tetragonal ZrFe$_2$P$_2$ (I4/mmm, No. 139) by DFT-r2SCAN → ρ × λ (worst axis) 18.2 ×10⁻¹⁶ Ω m²
tetragonal CuHg$_2$GaSe$_4$ (I-42m, No. 121) by r2SCAN+rVV10 → mean Bader basin volume V$_{Bader}$ of Cu 15.6 Å3, mean Bader basin volume V$_{Bader}$ of Hg 26.3 Å3, mean Bader basin volume V$_{Bader}$ of Ga 15.1 Å3, mean Bader basin volume V$_{Bader}$ of Se 29.2 Å3
amorphous Y2O3 by r2SCAN+rVV10 (remark: a learned potential made the glass) → density 5.06 g/cm³
InGaTe2 (P3m1), +2.4% biaxial strain in the (0001) plane, other dimensions held by HSEsol → calculated smallest direct gap 0.446 eV
AgBi2RuO6 (R3), at 300 K by DFT-r2SCAN → ω at 50% κ$_{ph}$ accumulation 32 cm-1, ω at 90% κ$_{ph}$ accumulation 222 cm-1
orthorhombic NaInGeSe$_4$ (I222, No. 23) by r2SCAN+rVV10 → atomic volume 27.9 Å³/atom
α-trigermanium tetranitride, H$_{i}$, in the growth limit that most favours this defect by r2SCAN with HSE06 band edges → defect formation energy ΔH$_D$,q (q = +1, E$_F$ = E$_V$) -1.19 eV, defect formation energy ΔH$_D$,q (q = -1, E$_F$ = E$_V$) 5.38 eV
P3221 SiO2(10-10) on P2/c Lu2WO6(101) by r2SCAN+rVV10 → smallest cross-interface atomic separation 1.62 Å
monoclinic Ru$_2$Al$_9$ (P2$_1$/c, No. 14) by DFT-r2SCAN → interband ε$_2$ averaged over 800–2500 nm 31
tetragonal CaRh$_2$Ga$_2$ (I4/mmm, No. 139) by DFT-r2SCAN → average Ca Bader charge 1.46 e, average Rh Bader charge -0.83 e, average Ga Bader charge 0.10 e
DyMnB4 (Pbam) by DFT-r2SCAN → d$_{NN}$(B–B) 1.71 Å, d$_{NN}$(Mn–B) 2.23 Å, d$_{NN}$(Dy–B) 2.59 Å
orthorhombic BiSc$_2$SbO$_8$ (Cmmm, No. 65) by DFT-r2SCAN → electron DOS effective mass 0.34 m_0, conduction-band effective DOS at 300 K 5.1e+18 per cm³, splitting between the lowest and second-lowest conduction bands 3.63 eV, hole effective mass m$_h$* 1.9 m_0, valence-band density-of-states effective mass 1.8 m_0, N$_v$ at 300 K 6.1e+19 per cm³
monoclinic C$_{11}$H$_{12}$F$_3$NO$_2$ (P2$_1$, No. 4) by r2SCAN+rVV10 → C 2p electron count per atom (filled states) 2.7, C 2p-band center vs. VBM (occupied states) -4.75 eV, H 1s electron count per atom (filled states) 0.7, H 1s-band center vs. VBM (occupied states) -5.47 eV, O 2p electron count per atom (filled states) 4.7, O 2p-band center vs. VBM (occupied states) -3.64 eV
cubic Pt$_6$SnSb (Fm-3m, No. 225) by TPSS → E$_{form}$ -0.30 eV atom⁻¹
tetragonal SrPt$_4$Ge$_2$ (P4$_2$/mnm, No. 136) by DFT-r2SCAN → strontium electric field gradient (V$_{zz}$) 3.44 ×10²¹ V/m², (V$_{xx}$ − V$_{yy}$)/V$_{zz}$ at the Sr site 0.63, Sr NQCC (absolute value) 25.4 MHz, maximum strontium nuclear quadrupole resonance (NQR) frequency 4.09 MHz, germanium electric field gradient (V$_{zz}$) 5.13 ×10²¹ V/m², (V$_{xx}$ − V$_{yy}$)/V$_{zz}$ at the Ge site 0.07
cubic Cs$_2$PrNpO$_6$ (Fm-3m, No. 225) by r2SCAN shifted to the HSE06 gap (remark: 4f levels left out) → long-wavelength refractive index 2.07, high-frequency relative permittivity 4.29, real part of the complex refractive index at 589 nm 2.15, Abbe number 18, photon energy at which the direct absorption coefficient reaches 1 μm⁻¹ 3.91 eV, calculated offset of the absorption onset above the band gap 0.87 eV
orthorhombic Na$_2$LuMoO$_4$(PO$_4$) (Ibca, No. 73), Mo$_{Lu}$ by r2SCAN with HSE06 band edges → ZPL energy for electron capture by the +2 charge state 3.32 eV, reorganization energy for electron capture by the q = +2 defect 1.40 eV, mean energy of the phonons coupled to electron capture by a center of charge +2 71 meV, lower limit of the Huang-Rhys parameter for electron capture at q = +2 19.7, classical CC-diagram barrier to nonradiative electron trapping by a defect of charge +2 0.66 eV, free-to-bound emission peak (radiative electron capture, initial q = +2) 1.92 eV
Fe3Ge (Pm-3m), -3% uniaxial strain along [111] by DFT-PBEsol → lowest zone-center optical phonon frequency (negative if imaginary) 175.0 cm-1
monoclinic CoRh$_2$Pt$_8$ (C2/m, No. 12) by DFT-r2SCAN → density of states at the Fermi level 1.17 per eV per atom
HgPb2SnTe4 (P2/m) by r2SCAN+rVV10+SOC → average DOS within approximately ±0.2 eV of the Fermi level 0.248 states/eV per atom
monoclinic scandium carbodiimide (Sc$_2$(CN$_2$)$_3$) (C2/m, No. 12), electron carriers by HSE06 + SOC → Seebeck coefficient at 300 K and a carrier concentration of 1e+18 cm⁻³ -594 uV/K, Seebeck coefficient at 300 K and a carrier concentration of 1e+19 cm⁻³ -396 uV/K, Seebeck coefficient at 300 K and a carrier concentration of 1e+20 cm⁻³ -198 uV/K, Seebeck coefficient at 300 K and a carrier concentration of 1e+21 cm⁻³ -38 uV/K
trigonal SrGeTeO$_6$ (P312, No. 149) by DFT-r2SCAN → r2SCAN Boltzmann-transport lattice thermal conductivity κ$_l$ along the best-conducting direction at 300 K 12.31 W/m-K
C16H12Br2CuN4 (P-1) by r2SCAN+rVV10 → total magnetic moment per atom 0.00 Bohr magnetons per atom
rhombohedral TaIrCoAl (R3m, No. 160), -1% equibiaxial strain in (110) by DFT-r2SCAN → total magnetic moment per atom 0.00 Bohr magnetons per atom
amorphous Ge23Si5Te62Se10 by r2SCAN+rVV10 (remark: a learned potential made the glass; this method failed its lab check; its conductivities tend to be low) → thermal conductivity at 600 K from Allen-Feldman theory 0.121 W/m-K
Mn2VO9 (P21) by r2SCAN+U+rVV10 and HSE06 → maximum longitudinal piezoelectric stress coefficient 0.40 C m⁻², longitudinal piezoelectric d constant maximised over direction 11.3 pC/N, maximum shear piezoelectric response d$_{shear}$ 24.1 pC/N, hydrostatic d coefficient magnitude 9.3 pC/N, longitudinal g$_{max}$ 166 mV m/N, highest transverse thin-film piezoelectric coefficient e$_{31}$,f 0.22 C m⁻²
BiAuSe2 (C2/m) by r2SCAN+rVV10 → atomic volume 24.0 Å³/atom
AgC2O2 (P21/c) by a fit to the RPA's screening (on r2SCAN's bands) → inverse screening radius 1.38 Å⁻¹
monoclinic argentic fluoride (AgF$_2$) (P2$_1$/c, No. 14), (001)-plane biaxial strain: +1%, cell clamped out of plane by DFT-r2SCAN (remark: without LO-TO splitting) → highest-frequency Γ mode without LO–TO splitting 469 cm-1
rhombohedral Y$_8$As$_3$Te$_4$Se (R-3m, No. 166), V$_{As}$ (q = 0), 32-atom supercell, referenced to the pure elements by r2SCAN-L (remark: doubtful: it includes the strain energy of another functional's geometry) → ΔE$_f$ 4.37 eV
α-spodumene (LiAlSi$_2$O$_6$), Li$_{Al}$, in the growth limit that most favours this defect by r2SCAN with HSE06 band edges (remark: further charges may be stable) → formation energy ΔE$_f$ with the Fermi level at the center of the bandgap 0.12 eV
monoclinic USb$_2$O$_6$ (C2/m, No. 12), electron carriers by HSE06 + SOC (remark: The electrons are so heavy that they may hop rather than move in bands, which the calculation assumes) → Seebeck coefficient at 300 K and a carrier concentration of 1e+18 cm⁻³ -833 uV/K, Seebeck coefficient at 300 K and a carrier concentration of 1e+19 cm⁻³ -635 uV/K, Seebeck coefficient at 300 K and a carrier concentration of 1e+20 cm⁻³ -436 uV/K, Seebeck coefficient at 300 K and a carrier concentration of 1e+21 cm⁻³ -233 uV/K